Simulation summary

Formula, Symmetry, Case, Theory, Mean isomer shift δ with respect to CaSnO3 or SnO2 [mm/s]
SnAgYb, No. 187, Mössbauer signal from 119Sn nuclei, r²SCAN, 1.79